{"compound": "cesium potassium lead fluoride CsKPbF6", "space_group": "No. 156", "method": "HSE06+BSE", "binding energy E_bind of the lowest momentum-direct exciton [eV]": 2.953, "E_opt (first bright exciton) [eV]": 3.460, "RI at 589 nm (incl. excitons)": 1.612}
{"compound": "ordered Hf0.5Zr0.5O2", "space_group": "No. 115", "method": "HSE06+BSE", "binding energy E_bind of the lowest momentum-direct exciton [eV]": 0.446, "E_opt (first bright exciton) [eV]": 5.623, "RI at 589 nm (incl. excitons)": 2.308}
{"compound": "CO2-III", "space_group": "Cmce", "system": "+2.4% uniaxial strain along [100]", "method": "HSE06+BSE", "binding energy E_bind of the lowest momentum-direct exciton [eV]": 4.905, "RI at 589 nm (incl. excitons)": 1.498, "lab value": "unstrained CO2 (solid, Pa-3): refractive index = 1.41 (at 589 nm)"}
{"compound": "alpha-quartz SiO2", "space_group": "P3221", "method": "HSE06+BSE", "binding energy E_bind of the lowest momentum-direct exciton [eV]": 1.247, "RI at 589 nm (incl. excitons)": 1.560, "lab value": "exciton binding energy = 0.6 eV (α-quartz, single crystal, approximate, absorption edge minus first exciton peak), refractive index = 1.5442 (quartz, at 589 nm, 293 K)"}
{"compound": "calcium silicon nitride", "space_group": "No. 122", "method": "G0W0+BSE", "binding energy E_bind of the lowest momentum-direct exciton [eV]": 0.523, "E_opt (first bright exciton) [eV]": 5.819, "RI at 589 nm (incl. excitons)": 2.191}
{"compound": "titania(B)", "space_group": "No. 12", "method": "HSE06+BSE", "binding energy E_bind of the lowest momentum-direct exciton [eV]": 0.534, "E_opt (first bright exciton) [eV]": 4.032, "RI at 589 nm (incl. excitons)": 2.454, "lab value": "TiO2 (anatase, I41/amd): refractive index = 2.6 (at 589 nm, natural mineral); TiO2 (rutile, P42/mnm): exciton binding energy = 4 meV (1.6 K, approximate, 1s exciton peak below main edge, wavelength-modulated optical absorption)"}
{"compound": "BClBrI", "space_group": "P21/m", "system": "at 3 GPa", "method": "HSE06+BSE", "binding energy E_bind of the lowest momentum-direct exciton [eV]": 1.443, "E_opt (first bright exciton) [eV]": 3.490, "RI at 589 nm (incl. excitons)": 2.150}
{"compound": "lutetium niobate", "space_group": "No. 15", "system": "on the lattice of BiNbO4", "method": "HSE06+BSE", "remark": "doubtful", "binding energy E_bind of the lowest momentum-direct exciton [eV]": 0.803, "E_opt (first bright exciton) [eV]": 4.704, "RI at 589 nm (incl. excitons)": 2.213}
{"compound": "rubidium hydride", "space_group": "No. 194", "system": "on the lattice of CsH", "method": "HSE06+BSE", "binding energy E_bind of the lowest momentum-direct exciton [eV]": 1.078, "E_opt (first bright exciton) [eV]": 2.798, "RI at 589 nm (incl. excitons)": 2.150}
{"compound": "AuC2N3", "space_group": "No. 63", "system": "+2.4% biaxial strain in the (001) plane", "method": "G0W0+BSE", "binding energy E_bind of the lowest momentum-direct exciton [eV]": 0.751, "RI at 589 nm (incl. excitons)": 2.196}
{"compound": "alpha-tetrafluoromethane", "system": "at 1.5 GPa", "method": "HSE06+BSE", "binding energy E_bind of the lowest momentum-direct exciton [eV]": 3.386, "E_opt (first bright exciton) [eV]": 9.837, "RI at 589 nm (incl. excitons)": 1.372}
{"compound": "fluorite-type strontium chloride", "space_group": "No. 225", "system": "-2.4% biaxial strain in the (111) plane", "method": "G0W0+BSE", "binding energy E_bind of the lowest momentum-direct exciton [eV]": 0.761, "RI at 589 nm (incl. excitons)": 1.797, "lab value": "unstrained SrCl2 (Fm-3m): refractive index = 1.6"}